Calculated properties

* Y2Co2SiC in Immm: r2SCAN magnetization M 0.00 μB per atom
* rhombohedral ZnMn3O7 in R-3, rhombohedral: r2SCAN+U+rVV10 magnetization M 0.82 μB per atom
* orthorhombic ZnGaO(BO3) in Pnma, orthorhombic: r2SCAN magnetization M 0.00 μB per atom
* MgMnSiO4 in Pnma: r2SCAN+rVV10 magnetization M 0.00 μB per atom
* hexagonal Sr5Nb3O13 in P6_3/m, hexagonal: r2SCAN magnetization M 0.00 μB per atom
* Na3La2CeS6 in C2/m: r2SCAN+rVV10 magnetization M 0.08 μB per atom
* tetragonal Lu2Fe2O3Se2 in I4/mmm, tetragonal: SOGGA magnetization M 0.70 μB per atom
* hcp Ho: BEEF-vdW (remark: 4f moments left out) magnetization M 0.00 μB per atom; vs measured: saturation moment per atom 10.34 μB (magnetization)